Calculated properties

r2SCAN+U+rVV10 run on GaSnF7 (space group P-1) finished: unit cell volume = 208.6 Å³, number of atoms in the cell = 18
r2SCAN+rVV10 run on SnTiS3 (space group P21/m, No. 11) finished: unit cell volume = 238.3 Å³, number of formula units Z = 2, volume per atom = 23.83 Å³
r2SCAN+D3(BJ) run on Sc2Ba2O5 (space group C2/m, No. 12) finished: unit cell volume = 293.7 Å³, number of formula units Z = 2
r²SCAN run on YInSc2N4 (space group Cm, No. 8) finished: unit cell volume (16 atoms) = 201.5 Å³, volume per atom = 12.59 Å³
PET-OMat-S+D3(BJ) (machine-learned potential) run on ordered HgSe0.2Te0.8 (space group I-4, No. 82) finished: unit cell volume = 679.9 Å³, number of atoms in the cell = 20
HSE run on Cu3MnTe2Se2 (space group Cmm2, No. 35) finished: unit cell volume = 381.5 Å³, number of formula units Z = 2
GGA-PBEsol run on Au4Pd3Mn (space group Immm, No. 71) finished: unit cell volume = 250.3 Å³, number of formula units Z = 2
PET-OMat-S (machine-learned potential) run on Sn2CdSe3 (space group Immm, No. 71) finished: unit cell volume = 318.5 Å³, number of formula units Z = 2
rigid-ion Morse (force field) run on Mg2ZnO3 (space group Immm) (remark: doubtful: it relaxed to a cell whose proportions differ from the given one's by over 8%) finished: unit cell volume = 125.5 Å³, number of atoms in the cell = 12
optB88-vdW run on CuCoW (space group Imm2, No. 44) finished: unit cell volume = 75.82 Å³, number of atoms in the cell = 6
WC run on diamond cubic Si finished: unit cell volume = 160.8 Å³, number of atoms in the cell = 8
SevenNet-l3i5 (machine-learned potential) run on Pt3HfMg2 (space group P-3m1, No. 164) finished: unit cell volume (Z = 2) = 206.2 Å³